Computed values

crystal  symmetry  method  result
ZnAg intermetallic  R-3m, no. 166  LDA  unit cell volume (hexagonal axes, 6 atoms) 88.98 Å³
Bi5SbSe2Te7  P3m1, no. 156  LDA  unit cell volume (Z = 1) 474.0 Å³
AgCuCdSiS4  I-4, no. 82  r2SCAN  unit cell volume 328.3 Å³; number of atoms in the cell 16
AgScSe2 (silver scandium selenide)  P2_12_12_1, no. 19  r2SCAN+rVV10  unit cell volume 351.0 Å³; number of atoms in the cell 16
Y2RhNiAl intermetallic  Imm2, no. 44  PET-OMat-S (machine-learned potential)  unit cell volume (10 atoms) 195.9 Å³
LaSeF  R-3m  SevenNet-0 (machine-learned potential)  unit cell volume (hexagonal axes, Z = 6) 454.0 Å³
HfSSe  P2_1/m, no. 11  r2SCAN+rVV10  unit cell volume 143.8 Å³; number of formula units Z 2
BiBrF2  P-3m1, no. 164  r2SCAN+rVV10  unit cell volume (Z = 1) 83.88 Å³; volume per atom 20.97 Å³
Sn2Ge2S7Se  P3m1, no. 156  PBE+D3(BJ)  unit cell volume 254.5 Å³; number of formula units Z 1; volume per atom 21.20 Å³
ScZn5 intermetallic  F-43m, no. 216  r2SCAN  unit cell volume (Z = 4) 375.4 Å³
Zr3GeO8  I-42m, no. 121  rigid-ion Morse (force field)  unit cell volume (24 atoms) 265.9 Å³
DyOBr  P4/nmm  r2SCAN  unit cell volume 125.7 Å³; number of atoms in the cell 6
MgZn5S6 (magnesium zinc sulfide)  R3, no. 146  MACE-MPA-0 (machine-learned potential)  unit cell volume (hexagonal axes, Z = 3) 746.1 Å³
β-MoSi2  P6222  r2SCAN  unit cell volume 119.7 Å³; number of atoms in the cell 9; volume per atom 13.30 Å³
lautite (CuAsS)  -  r2SCAN  unit cell volume (Z = 4) 231.1 Å³
half-Heusler MnPtSn  F-43m, no. 216  r2SCAN  unit cell volume 239.3 Å³; number of formula units Z 4